DFT results

Crystal, Space group, Method, Result
PbCd3Cl8, R-3m, r²SCAN+rVV10, average QTAIM atomic volume of Pb 23.3 Å³; average QTAIM atomic volume of Cd 16.2 Å³; average QTAIM atomic volume of Cl 29.9 Å³
ScHf₂Zr₃N₆, C2/m, r²SCAN, average QTAIM atomic volume of Sc 8.7 Å³; average QTAIM atomic volume of Hf 10.9 Å³; average QTAIM atomic volume of Zr 11.7 Å³; average QTAIM atomic volume of N 12.6 Å³
Mg₂Ti, P3̄m1, r²SCAN, average QTAIM atomic volume of Mg 13.9 Å³; average QTAIM atomic volume of Ti 23.4 Å³
TmVO4, I41/a, r²SCAN, average QTAIM atomic volume of Tm 11.7 Å³; average QTAIM atomic volume of V 6.8 Å³; average QTAIM atomic volume of O 12.4 Å³
LaZnAl₂, Pnma, r²SCAN, average QTAIM atomic volume of La 24.5 Å³; average QTAIM atomic volume of Zn 24.8 Å³; average QTAIM atomic volume of Al 19.9 Å³
Sr₂MnMoN₄, Pmmn, r²SCAN, average QTAIM atomic volume of Sr 17.7 Å³; average QTAIM atomic volume of Mn 13.4 Å³; average QTAIM atomic volume of Mo 12.3 Å³; average QTAIM atomic volume of N 16.5 Å³
Sc₃MgN, C2/m, r²SCAN, average QTAIM atomic volume of Sc 17.2 Å³; average QTAIM atomic volume of Mg 28.2 Å³; average QTAIM atomic volume of N 15.1 Å³
YAg2Cl5, C2/c, r²SCAN+rVV10, average QTAIM atomic volume of Ag 19.8 Å³; average QTAIM atomic volume of Y 14.0 Å³; average QTAIM atomic volume of Cl 29.3 Å³
La₃Au₄Zn₄, Immm, r²SCAN, average QTAIM atomic volume of La 22.6 Å³; average QTAIM atomic volume of Au 27.4 Å³; average QTAIM atomic volume of Zn 17.1 Å³
CsHg₂Br₅, P2₁/m, r²SCAN+rVV10, average QTAIM atomic volume of Cs 39.0 Å³; average QTAIM atomic volume of Hg 24.3 Å³; average QTAIM atomic volume of Br 36.4 Å³
Fr2OsBr6, Fm-3m, r²SCAN+rVV10, average QTAIM atomic volume of Fr 39.8 Å³; average QTAIM atomic volume of Os 15.5 Å³; average QTAIM atomic volume of Br 35.2 Å³
Ca3Ti2Si4O14, C2/c, r²SCAN+U, average QTAIM atomic volume of Ca 12.3 Å³; average QTAIM atomic volume of Ti 8.3 Å³; average QTAIM atomic volume of Si 2.8 Å³; average QTAIM atomic volume of O 15.0 Å³
BaCu₂Zn₂As₃, Cmcm, r²SCAN, average QTAIM atomic volume of Ba 25.9 Å³; average QTAIM atomic volume of Cu 14.5 Å³; average QTAIM atomic volume of Zn 14.6 Å³; average QTAIM atomic volume of As 24.9 Å³
CaLaPt₁₀, Pmmm, r²SCAN, average QTAIM atomic volume of Ca 13.3 Å³; average QTAIM atomic volume of La 19.8 Å³; average QTAIM atomic volume of Pt 18.8 Å³
Fr₂Th(AsO₄)₂, I4₁/amd, r²SCAN, average QTAIM atomic volume of Fr 39.3 Å³; average QTAIM atomic volume of Th 17.5 Å³; average QTAIM atomic volume of As 8.1 Å³; average QTAIM atomic volume of O 16.9 Å³
V₃Mn, R3̄m, r²SCAN, average QTAIM atomic volume of V 12.1 Å³; average QTAIM atomic volume of Mn 15.5 Å³
ordered Mg₀.₆Zn₀.₄, Immm, r²SCAN, average QTAIM atomic volume of Mg 7.9 Å³; average QTAIM atomic volume of Zn 35.8 Å³
C₁₀H₁₄O₃, P2₁, r²SCAN+rVV10, average QTAIM atomic volume of C 7.9 Å³; average QTAIM atomic volume of H 6.3 Å³; average QTAIM atomic volume of O 15.5 Å³
ScPdAgIn, F4̄3m, r²SCAN, average QTAIM atomic volume of Sc 11.1 Å³; average QTAIM atomic volume of Pd 22.1 Å³; average QTAIM atomic volume of Ag 20.5 Å³; average QTAIM atomic volume of In 19.2 Å³
C₃₇H₁₈Cl₁₂O₆P₂, R3, r²SCAN+rVV10, average QTAIM atomic volume of C 10.2 Å³; average QTAIM atomic volume of H 6.6 Å³; average QTAIM atomic volume of P 4.5 Å³; average QTAIM atomic volume of O 13.7 Å³; average QTAIM atomic volume of Cl 30.1 Å³
Ag₂SnSe₂, C2/c, r²SCAN+rVV10, average QTAIM atomic volume of Ag 19.7 Å³; average QTAIM atomic volume of Sn 23.3 Å³; average QTAIM atomic volume of Se 29.9 Å³
CaMg4Zn2, P42/mnm, r²SCAN, average QTAIM atomic volume of Ca 16.7 Å³; average QTAIM atomic volume of Mg 11.0 Å³; average QTAIM atomic volume of Zn 46.9 Å³
kapellasite (Cu₃Zn(OH)₆Cl₂), -, r²SCAN+U+rVV10, average QTAIM atomic volume of Cu 9.5 Å³; average QTAIM atomic volume of Zn 9.8 Å³; average QTAIM atomic volume of O 13.4 Å³; average QTAIM atomic volume of H 2.4 Å³; average QTAIM atomic volume of Cl 27.7 Å³
SrFe2As2, I4/mmm, r²SCAN, average QTAIM atomic volume of Sr 19.3 Å³; average QTAIM atomic volume of Fe 13.2 Å³; average QTAIM atomic volume of As 27.0 Å³